Simulation summary

Crystal, Space group, System, Functional, Remark, ΔEf [eV]
tetragonal Ba2PtZn3Ga4 intermetallic, P-4m2, "neutral Ga vacancy (site 2 of 3), 30-atom cell, from the pure elements", MACE-MPA-0 (machine-learned potential), -, 1.0
orthorhombic zirconium tin oxide ZrSnO4, Cmmm, "neutral O vacancy, O-rich", HSE06 hybrid DFT, -, 4.7
CoTi2S4, C2/m, "neutral Co vacancy, Co-rich", r2SCAN meta-GGA, -, 0.2
trigonal Cd1 O2 Se2 Sr2 Zn1, P3m1, "neutral O vacancy, site 1c at 2/3 1/3 0.54, O-rich", r2SCAN meta-GGA, -, 4.0
YPd6Al, P4/mmm, "neutral Y vacancy, 32-atom cell, from the pure elements", DFT (PBEsol), -, 5.5
rhombohedral Hf2IrAl3 intermetallic, R-3m, "neutral Ir vacancy, 24-atom cell, from the pure elements", DFT (PBEsol), -, 3.5
orthorhombic zinc germanium nitride, Pna21, "neutral N vacancy, N-rich", r2SCAN meta-GGA, -, 3.2
UNi5, F-43m, "neutral H interstitial, 24-atom cell, Ni-rich", r2SCAN+rVV10, -, 0.0
orthorhombic Ge3 Si5 Sn2, Imm2, "neutral Si vacancy (site 1 of 5), 30-atom cell, from the pure elements", DFT-LDA, doubtful: it includes the strain energy of another functional's geometry, 1.9
tetragonal Ag1 Ba1 F1 Se1, P4/nmm, "neutral Se vacancy, Se-rich", r2SCAN meta-GGA, -, 2.6
trigonal C6 Mo1 Si4 W1, P3m1, "neutral C vacancy (site 5 of 6), 48-atom cell, from the pure elements", HSE06 hybrid DFT, doubtful: it includes the strain energy of another functional's geometry, 1.7
In2NAs, Pmc21, "neutral In vacancy (site 2 of 2), 32-atom cell, from the pure elements", r2SCAN+SOC, -, 3.5
V2Se9, C2/c, "neutral V vacancy, V-rich", r2SCAN+rVV10, -, 4.4
trigonal barium iron tantalum oxide Ba3FeTa2O9, P-3m1, "neutral O vacancy (next to 1 Fe and 1 Ta), 30-atom cell, from the pure elements", BEEF-vdW, doubtful: it includes the strain energy of another functional's geometry, 5.8
cubic Mn2CoIn intermetallic, F-43m, "neutral Mn vacancy (next to 4 Co and 4 Mn), 32-atom cell, from the pure elements", N12, doubtful: it includes the strain energy of another functional's geometry, 2.3
orthorhombic chromium hafnium nitride CrHf2N4, Pnma, "neutral N vacancy, N-rich", r2SCAN meta-GGA, -, 0.2